First-principles data

We ran r2SCAN on Sn3InTe4 (space group P4/mmm) and found that its mass per unit volume is 6.40 g/cc, its energy above the convex hull of competing phases is 32 meV per atom, its cohesive energy of the solid is 2.94 eV/atom and its D(EF) is 0.19 per eV per atom.
We ran PBEsol on Sc2MgGeO6 (space group P-3m1) (biaxially strained by +1.6% in the (0001) plane, cell otherwise fixed) (remark: doubtful; without LO-TO splitting) and found that its top zone-centre optical mode is 745 cm-1.
When P-4m2 InGaAs2(100) [zincblende (110)] on Fd-3m C(110) is calculated with r2SCAN+rVV10, the minimum distance across the interface d_min is 1.99 Å.
When IrNiY2 (space group Fm-3m) is calculated with r2SCAN, the minimum yttrium–iridium bond distance d_min is 2.94 Å and the minimum yttrium–nickel bond distance d_min is 2.94 Å.
We ran SevenNet-0 (machine-learned potential) on Ag4Pt5 (space group I4/mmm) and found that its volume per atom is 16 Å3/atom.
When scheelite-type hafnium germanate is calculated with r2SCAN + SOC, the magnitude of the valence-band spin splitting is 0.00 meV, the linear-in-k valence-band spin-splitting parameter is 0.00 eV Å, the conduction band spin-splitting energy is 0.00 meV and the CB spin-splitting coefficient α is 0.00 eV Å.
When WLi3F7 (space group R3m) is calculated with r2SCAN+U, the local magnetic moment on W is 0.95 Bohr magnetons.
We ran r2SCAN+rVV10 on SnH6C2OSF2 (space group P-1) and found that its C45 is 0.2 GPa, its C46 is 1.4 GPa and its C56 is -1.5 GPa.
We ran r2SCAN on Zr3Sb (space group I-4) and found that its N(EF) with SOC is 0.60 per eV per atom.
We ran r2SCAN on Pt4Mg9Y11 (space group Cmmm) and found that its mean Y Bader volume is 20.7 Å³, its mean Mg Bader volume is 24.1 Å³ and its mean Pt Bader volume is 39.4 Å³.
We ran r2SCAN+rVV10 on Ba2LaAlS5 (space group Cmc21) (at 600 K) and found that its ω at 50% κph accumulation (100 nm grains) is 49 cm-1 and its ω at 90% κph accumulation (100 nm grains) is 145 cm-1.
When C11H15BF2 (space group P-1) is calculated with r2SCAN+rVV10, the effective mass mn* for electrons 11° away from [11−1] is 1.9 mₑ, the effective mass mn* for electrons 32° away from [1−10] is 5.0 mₑ and the effective mass mn* for electrons 4° away from [111] is 11 mₑ.
We ran r2SCAN with HSE06 band edges on Sc3In on AlGaN2(10-10) (remark: this method failed its lab check) and found that its electron Schottky barrier is 2.02 eV and its hole Schottky barrier is 2.16 eV.
We ran OFR2 on BaPb2Ta2O8 (space group R3m) and found that its volume per atom is 17 Å3/atom.
When Lu2BaS4 (space group Pnma) is calculated with r2SCAN, the magnetic moment is 0.0 μ_B/atom.
We ran HSE06 on Sc2La2SrO7 (space group I4/mmm) and found that its computed minimum vertical gap between the valence and conduction bands is 5.06 eV and its computed electronic band gap Eg with SOC included is 4.94 eV.
We ran rMS-RPBEl on Ir2LiSi (space group Fm-3m) and found that its E_f is -0.7 eV/atom.
When SnHfRh2 (space group I4/mmm) is calculated with r2SCAN, the PDOS(EF) of rhodium 4d orbitals per eV per atom of Rh is 0.34, the PDOS(EF) of hafnium 5d orbitals per eV per atom of Hf is 0.22, the PDOS(EF) of tin 5s orbitals per eV per atom of Sn is 0.005 and the PDOS(EF) of tin 5p orbitals per eV per atom of Sn is 0.20.
When Sr2CaAs2 (space group Ibam) is calculated with r2SCAN+rVV10, the unsigned quadrupole coupling constant (QCC) of Ca is 2.09 MHz, the highest pure quadrupole resonance frequency of calcium is 0.403 MHz, the As-site Vzz is -2.53 ×10²¹ V/m², the arsenic electric field gradient (EFG) asymmetry parameter is 0.03, the unsigned quadrupole coupling constant (QCC) of As is 19.0 MHz and the highest pure quadrupole resonance frequency of arsenic is 9.50 MHz.
We ran r2SCAN on Au2Ca2Ge (space group C2/c) and found that its volume per atom is 22 Å3/atom.
We ran r2SCAN on B2NP (space group P-4m2) (at 6 GPa) and found that its volumetric change is -2.444 %.
We ran r2SCAN on ZrGa (space group I41/amd) and found that its E_f is -0.7 eV/atom.
When hole carriers in ZnSrAsF (space group P4/nmm) is calculated with HSE06 + SOC, the peak τ-scaled power factor σS²/τ at room temperature under the constraint abs(S) ≥ 100 μV K⁻¹ is 16 ×10¹⁰ W/(m K² s).
We ran r2SCAN on Pb2CuAs3 (space group Cc) (biaxially strained by +3% in the (010) plane, cell otherwise fixed) and found that its mean NN distance is 2.541 Å, its smallest first-neighbour distance of arsenic is 2.403 Å and its longest As–neighbour distance in the first coordination sphere is 2.439 Å.